First-principles data

We ran r2SCAN on Ba3Er2O5Br2 [I4/mmm] (remark: 4f moments left out) and found that its net moment per formula unit is 0.00 μB.
When Mn3Pt [Pm-3m] is calculated with BEEF-vdW, the total magnetization is 1.96 μB per formula unit.
We ran r²SCAN+rVV10 on YCu2Ga3 [P6/mmm] and found that its total spin moment is 0.00 μB/formula unit.
When Ti2SiTe2 [R-3m] is calculated with optB86b-vdW, the net moment is 0.00 μB/formula unit.
When K2AuCoO4 [Pm] is calculated with r²SCANh, the magnetic moment is 0.00 μB per formula unit.
When Na2Sm3O(BO3)3 [P1] is calculated with r2SCAN (remark: 4f moments left out), the total magnetic moment per formula unit is 0.00 μB.
When WReAlSi3 [P4mm] is calculated with r2SCAN, the magnetic moment is 0.00 μB per formula unit.
When Hf4Fe3Pt [Pmmm] is calculated with LDA (remark: another spin order may be lower), the magnetic moment per formula unit is 1.56 μB.
We ran r2SCAN on potassium niobate (KNbO3) [Amm2] and found that its magnetic moment is 0.00 μB per formula unit.
When orthorhombic lanthanum yttrium oxide is calculated with r²SCAN+rVV10, the total magnetic moment is 0.00 μB per formula unit.
We ran r2SCAN on Ca3AgRuO6 [R-3c] and found that its magnetic moment is 0.00 μB per formula unit.
When NaInSeS [R3m] is calculated with HSE06, the magnetic moment is 0.00 μB per formula unit.
We ran PBEsol on VCuI2H [P2/m] and found that its magnetic moment is 0.00 μB per formula unit.
When FeGa2Te5 [R-3m] is calculated with r²SCAN+rVV10, the magnetic moment per formula unit is 0.00 μB.
We ran rev-vdW-DF2 on BOI [Pnma] and found that its magnetic moment is 0.00 μB per formula unit.
We ran r2SCAN on V2WFe [P4/mmm] and found that its net moment is 0.6 μB/formula unit.